Calculated properties

We ran r2SCAN+U on Co3V2O8 (Cmc21) and found that its specific isochoric heat capacity cv at T = 298 K is 0.597 J/g·K. We ran r2SCAN+rVV10 on rhombohedral BiYSe3 (R3m, rhombohedral) and found that its specific isochoric heat capacity cv at T = 298 K is 0.225 J/g·K. When monoclinic PaCsOS2 (P21/m, monoclinic) is calculated with r2SCAN+rVV10, the specific isochoric heat capacity cv at T = 298 K is 0.254 J/g·K. We ran r2SCAN+U on Mg30NiFeO32 (P4/mmm) and found that its specific isochoric heat capacity cv at T = 298 K is 0.870 J/g·K. We ran r2SCAN+U on monoclinic Fe2K2Rb4O5 (C2/m, monoclinic) and found that its specific isochoric heat capacity cv at T = 298 K is 0.477 J/g·K. We ran r2SCAN+U on orthorhombic V2Mn2MgO8 (Amm2, orthorhombic) and found that its specific isochoric heat capacity cv at T = 298 K is 0.666 J/g·K. When cubic Sc5CuS8 (F-43m, cubic) is calculated with r²SCAN, the specific isochoric heat capacity cv at T = 298 K is 0.577 J/g·K. We ran r2SCAN+rVV10 on rhombohedral URbBr6 (R-3, rhombohedral) and found that its specific isochoric heat capacity cv at T = 298 K is 0.242 J/g·K.